When RbTlO2 (R-3m) is calculated with PET-MAD-S 1.6 (machine-learned potential), the cell volume (hexagonal axes) is 202.1 Å³ and the number of formula units Z is 3.
When In4PSb3 (P3m1) is calculated with PET-OMAD-S (machine-learned potential), the cell volume is 257.3 Å³ and the number of formula units Z is 1.
We ran DFT-PBE on LaScNb2O8 (I-4) and found that its cell volume (24 atoms) is 305.7 Å³.
When zinc-blende ZnS (F-43m) is calculated with Stillinger-Weber (force field), the cell volume (8 atoms) is 158.0 Å³.
When Zr3S2Se3Te (P3m1) is calculated with r2SCAN+rVV10, the cell volume is 229.7 Å³ and the number of formula units Z is 1.
When HgSnSTe (R3m) is calculated with DFT-PBEsol, the cell volume (hexagonal axes, Z = 6) is 606.2 Å³ and the volume per atom is 25.26 Å³.
We ran DFT-HSE06 on TiSi2-type TiGe2 and found that its cell volume is 376.2 Å³ and its number of atoms in the cell is 24.
We ran DFT-r2SCAN on Cr4Ga2CN (P-3m1) and found that its cell volume is 93.12 Å³ and its number of atoms in the cell is 8.
We ran DFT-r2SCAN on Cu2GaPSe4 (I-42m) and found that its cell volume is 359.8 Å³, its number of formula units Z is 2 and its volume per atom is 22.49 Å³.
We ran PBE+D4 on Bi2SbAsSeTe5 (Pm) and found that its cell volume (Z = 1) is 310.0 Å³.
When Zn2Hg2SSeTe2 (Cmm2) is calculated with DFT (LDA), the cell volume (16 atoms) is 424.6 Å³.
We ran DFT-PBE on YGaAl4N6 (Cm) and found that its cell volume is 286.7 Å³, its number of atoms in the cell is 24 and its volume per atom is 11.95 Å³.